First-principles data

Calculations on orthorhombic BaPd(010) on a cubic BAs(110) substrate with r2SCAN+rVV10 (remark: this method failed a lab check: work of separation) yield an interfacial work of separation of 1.11 J/m².
Calculations on cubic Mg2Sn(110) on an orthorhombic Si2CN4(100) substrate, lattice match 2 with r2SCAN+rVV10 yield an interfacial work of separation of 1.22 J/m², a closest atomic contact across the interface of 1.99 angstrom and an interfacial dipole energy of -0.733 eV.
Calculations on hexagonal ScAl3C3(0001) on a hexagonal ZnO(0001)B substrate, lattice match 2 with r2SCAN+rVV10 yield an interfacial work of separation of 3.79 J/m² and a closest atomic contact across the interface of 2.09 angstrom.
Calculations on tetragonal BaMoO4(112) on a hexagonal MnTe(0001) substrate with r2SCAN+rVV10 yield an interfacial work of separation of 0.36 J/m², a closest atomic contact across the interface of 2.01 angstrom and an interfacial dipole energy of -1.04 eV.
With r2SCAN+rVV10, we obtain for hexagonal Cr2AlC(10-10) on a cubic GaN(110) substrate (remark: this method failed a lab check: work of separation) an interfacial work of separation of 1.44 J/m².
Calculations on hexagonal MoSe2(0001) on a hexagonal CuScO2(10-10) substrate with r2SCAN+rVV10 yield an interfacial work of separation of 0.40 J/m², a closest atomic contact across the interface of 2.74 angstrom and an interfacial dipole energy of 0.02 eV.
Calculations on Pb(111)/SnO(001) with r2SCAN+rVV10 (remark: this method failed a lab check: a work of adhesion's change between two substrates) yield an interfacial work of separation of 0.35 J/m², a work of adhesion (capped at twice the metal surface energy) of 0.35 J/m² and a contact angle of 105 degrees.
With r2SCAN+rVV10, we obtain for P63mc CdSe(10-10) on Pnma MgB4(100) an interfacial work of separation of 0.90 J/m² and a closest atomic contact across the interface of 2.54 angstrom.
With r2SCAN+rVV10, we obtain for orthorhombic LaYO3(110) on a hexagonal MoTe2(0001) substrate an interfacial work of separation of 0.35 J/m², a closest atomic contact across the interface of 3.32 angstrom and an interfacial dipole energy of -0.78 eV.
With r2SCAN+rVV10, we obtain for orthorhombic GeSe(001) on a trigonal CaMg2As2(0001) substrate an interfacial work of separation of 0.52 J/m², a closest atomic contact across the interface of 2.56 angstrom and an interfacial dipole energy of 0.93 eV.
Calculations on orthorhombic NdRhO3(100) on a tetragonal CuGaSe2(110) substrate with r2SCAN+rVV10 yield an interfacial work of separation of 1.60 J/m², a closest atomic contact across the interface of 1.88 angstrom and an interfacial dipole energy of -0.357 eV.
With r2SCAN+rVV10, we obtain for TiO2(101) (I4_1/amd) on a trigonal Ge2Sb2Te5(0001) substrate an interfacial work of separation of 0.26 J/m², a closest atomic contact across the interface of 3.03 angstrom and an interfacial dipole energy of 0.35 eV.
With r2SCAN+rVV10, we obtain for R-3m YOF(0001) on P-1 Bi4O7(010) an interfacial work of separation of 0.29 J/m², a closest atomic contact across the interface of 2.98 angstrom and an interfacial dipole energy of 0.14 eV.
With r2SCAN+rVV10, we obtain for monoclinic Al2O3(100) on a cubic BAs(110) substrate an interfacial work of separation of 0.30 J/m², a closest atomic contact across the interface of 3.13 angstrom and an interfacial dipole energy of 0.04 eV.
With r2SCAN+rVV10, we obtain for trigonal ZrTe2(0001) on a cubic Ir(111) substrate an interfacial work of separation of 1.31 J/m², a closest atomic contact across the interface of 2.60 angstrom and a CPD of -0.56 eV.
Calculations on cubic BaNbO3(100) on a tetragonal TaMoN(001) substrate with r2SCAN+rVV10 yield an interfacial work of separation of 1.57 J/m², a closest atomic contact across the interface of 2.12 angstrom and a CPD of -0.31 eV.
Calculations on P63mc CdS(11-20) on Aea2 Si2CN4(100) with r2SCAN+rVV10 yield an interfacial work of separation of 0.695 J/m², a closest atomic contact across the interface of 2.15 angstrom and an interfacial dipole energy of -0.238 eV.
Calculations on Ag(001)/TiN(110) with r2SCAN+rVV10 yield an interfacial work of separation of 1.93 J/m², a work of adhesion (capped at twice the metal surface energy) of 1.93 J/m², a contact angle of 61 degrees and an interfacial distance of 2.35 angstrom.
Calculations on cubic SrF2(111) on a zircon-type ThSiO4(100) substrate with r2SCAN+rVV10 yield an interfacial work of separation of 1.10 J/m², a closest atomic contact across the interface of 2.30 angstrom and an interfacial dipole energy of -0.186 eV.
Calculations on body-centered cubic Mo(110) on a tetragonal BiOCl(001) substrate with r2SCAN+rVV10 (remark: this method failed a lab check: work of separation) yield an interfacial work of separation of 0.71 J/m².
Calculations on Pd(001)/polar orthorhombic hafnia-type HfO2(210) with r2SCAN+rVV10 (remark: this method failed a lab check: a work of adhesion's change between two substrates) yield an interfacial work of separation of 1.49 J/m², a work of adhesion (capped at twice the metal surface energy) of 1.49 J/m² and a contact angle of 107 degrees.
With r2SCAN+rVV10, we obtain for Tl(0001)/NiSi(210) an interfacial work of separation of 1.56 J/m², a work of adhesion (capped at twice the metal surface energy) of 0.94 J/m², a contact angle of 0 degrees and an interfacial distance of 1.98 angstrom.
Calculations on Fm-3m LuN(100) on F-43m AlAs(110) with r2SCAN+rVV10 yield an interfacial work of separation of 0.802 J/m², a closest atomic contact across the interface of 1.94 angstrom and an interfacial dipole energy of -2.01 eV.
With r2SCAN+rVV10, we obtain for orthorhombic Cu3Sn(001) on a hexagonal Hf2S(10-12) substrate an interfacial work of separation of 2.83 J/m², a closest atomic contact across the interface of 2.46 angstrom and a CPD of 0.69 eV.
Calculations on C2/m CuAl(11-2) on P42/nmc ZrO2(100), fit 2 with r2SCAN+rVV10 (remark: this method failed a lab check: work of separation) yield an interfacial work of separation of 1.50 J/m².
With r2SCAN+rVV10, we obtain for P63/mmc Ru(0001) on Pnma InSbS3(001) (remark: this method failed a lab check: work of separation) an interfacial work of separation of 2.15 J/m².
With r2SCAN+rVV10, we obtain for Pnma LaCrO3(110) on P63/mmc MoSe2(0001) an interfacial work of separation of 0.378 J/m², a closest atomic contact across the interface of 3.15 angstrom and an interfacial dipole energy of -0.403 eV.
With r2SCAN+rVV10, we obtain for Pm-3m Ti3InN(110) on P4/nmm HfSiS(001) an interfacial work of separation of 2.34 J/m², a closest atomic contact across the interface of 2.34 angstrom and a CPD of -1.27 eV.
With r2SCAN+rVV10, we obtain for fcc Cu(100) on a monoclinic HfZrO4(001) [ferroelectric hafnia (100)] substrate (remark: this method failed a lab check: work of separation) an interfacial work of separation of 1.16 J/m².
With r2SCAN+rVV10, we obtain for orthorhombic SnWO4(010) on an anosovite-type Ta3N5(110) substrate an interfacial work of separation of 0.512 J/m², a closest atomic contact across the interface of 2.00 angstrom and an interfacial dipole energy of -0.340 eV.
With r2SCAN+rVV10, we obtain for Rh(111)/LaInO3(001) (remark: this method failed a lab check: a work of adhesion's change between two substrates) an interfacial work of separation of 1.94 J/m², a work of adhesion (capped at twice the metal surface energy) of 1.94 J/m² and a contact angle of 106 degrees.
With r2SCAN+rVV10, we obtain for Ag(001)/polar orthorhombic hafnia-type ZrO2(100) (remark: this method failed a lab check: a work of adhesion's change between two substrates) an interfacial work of separation of 0.69 J/m², a work of adhesion (capped at twice the metal surface energy) of 0.69 J/m² and a contact angle of 118 degrees. When Ag on ZrO2 is measured, the work of adhesion is 0.43 J/m² (liquid metal).